First-principles data

## Fm-3m Rh(110) on P41212 Ti5Si4(101)
r2SCAN+rVV10 results
interfacial work of separation: 5.51 J m-2
shortest film–substrate distance: 2.26 Å
work function difference (film minus the substrate): -0.117 eV

## Pnma Sb2Se3(100) on Im-3 IrP3(110)
r2SCAN+rVV10 results
interfacial work of separation: 0.878 J m-2
shortest film–substrate distance: 2.30 Å
interfacial dipole shift: 0.432 eV

## tetragonal CoFe (P4mm)
r2SCAN meta-GGA results
ε′(633 nm): -2.6
imaginary relative permittivity (2nk) at 633 nm: 17

## Al3BN4 (Cm), holes
HSE06 + spin-orbit coupling results
maximum power factor per unit relaxation time (PF/τ) at 300 K: 11 ×10¹⁰ W/(m K² s)
maximum power factor per unit relaxation time (PF/τ) at 600 K: 36 ×10¹⁰ W/(m K² s)
maximum power factor per unit relaxation time (PF/τ) at 900 K: 61 ×10¹⁰ W/(m K² s)

## amorphous TiO2-Ta2O5 (molar ratio 88.3:11.7)
r2SCAN+rVV10 results
remark: a learned potential made the glass
mass density: 4.977 g/cm³
elastic modulus: 116.989 GPa
average cation coordination number: 5.729
avg. bond length: 1.947 Å
per-atom formation energy: -3.231 eV/atom

## tetragonal Ca2FeGe3Ir4 (P-4m2)
r2SCAN meta-GGA results
atomic volume: 17.7 Å³ per atom

## CrAsO4 (Imma)
r2SCAN+U results
single-crystal elastic constant C44: 49.5 GPa
single-crystal elastic constant C55: 53.8 GPa
single-crystal elastic constant C66: 53.8 GPa

## tetragonal Cu3Ga4PtSr2 (P-4m2)
r2SCAN meta-GGA results
Sr 4d projected DOS at the Fermi level (states/eV per Sr atom): 0.47
Pt 5d projected DOS at the Fermi level (states/eV per Pt atom): 0.33
Cu 3d projected DOS at the Fermi level (states/eV per Cu atom): 0.11
Ga 4s projected DOS at the Fermi level (states/eV per Ga atom): 0.049
Ga 4p projected DOS at the Fermi level (states/eV per Ga atom): 0.55

## Ag6TeF12 (R-3)
r2SCAN meta-GGA results
atomic volume: 15.5 Å³ per atom

## hexagonal KSbZn (P-6m2)
r2SCAN and r2SCAN+rVV10 results
remark: signs depend on the cell's orientation
linear electro-optic coefficient r22: -3.97 pm/V

## cubic Au2CaIn (Fm-3m), substitutional cadmium on the gold site (CdAu), 1 out of 16
HSE06 hybrid DFT results
DOS within ~0.4 eV of EF: 0.315 states/eV per atom

## Ga2SiSe (I-42d), Si on Ga's site, in the growth that favours it most
r2SCAN with HSE06 band edges results
ΔEf(q = +1) with the Fermi energy at the VBM: 0.19 eV
ΔEf(q = -1) with the Fermi energy at the VBM: 3.31 eV

## monoclinic Ag2Ga2S3Se (C2)
r2SCAN meta-GGA results
ΔHf: -0.61 eV/atom

## rhombohedral Mg3Rh3Sn (R-3m)
r2SCAN meta-GGA results
atomic volume: 17.0 Å³ per atom

## tetragonal B2InIr2 (I4/mmm)
r2SCAN meta-GGA results
400–700 nm absorption cross section per volume of a sphere in water in the small-particle limit: 9.5 μm²/μm³
700–1350 nm absorption cross section per volume of a sphere in water in the small-particle limit: 6.2 μm²/μm³

## monoclinic Ga10O20Sr3Ti (C2/m)
r2SCAN meta-GGA results
energy above the convex hull: 15 meV per atom
crystal binding energy relative to isolated atoms: 5.23 eV/atom
ρ: 5.04 g/cm³

## hexagonal Ca3GaN3 (P63/m)
r2SCAN meta-GGA results
effective mass of holes in the a–b plane: 4.0 m_e
hole effective mass along [001]: 0.80 m_e

## trigonal CdMgS2 (P3m1), neutral magnesium monovacancy (VMg) (site 1 of 3), 48 atoms per supercell, pure elements as reference
BEEF-vdW results
remark: doubtful: it includes the strain energy of another functional's geometry
E_form: 5.82 eV

## orthorhombic ClCr2ITe2 (Pmm2), cell parameters taken from Cr2Se2ClI
rev-vdW-DF2 results
calculated VBM–CBM gap: 0.00 eV

## orthorhombic AlGaPSb (I212121)
DFT-LDA results
lowest Γ-point phonon frequency excluding acoustic modes (imaginary reported as negative): 79.42 cm-1

## monoclinic AsCdHRb2 (P21/m)
r2SCAN+rVV10 results
energy above the convex hull: 31 meV per atom
crystal binding energy relative to isolated atoms: 2.08 eV/atom
ρ: 3.99 g/cm³

## hexagonal In3PdPt2Sc3 (P-62m), (11-20) face, 2 In termination above PdPt2
r2SCAN meta-GGA results
electron work function: 4.08 eV

## monoclinic Ag2SbSe4Y (P2/m)
r2SCAN meta-GGA results
single-crystal elastic constant C46: -3.0 GPa

## cubic AlHfPdRh (F-43m)
r2SCAN meta-GGA results
imaginary part of the interband dielectric function at 0.5 eV: 48
imaginary part of the interband dielectric function at 0.75 eV: 31
imaginary part of the interband dielectric function at 1 eV: 35
imaginary part of the interband dielectric function at 1.25 eV: 23
imaginary part of the interband dielectric function at 1.5 eV: 12
imaginary part of the interband dielectric function at 2 eV: 8.4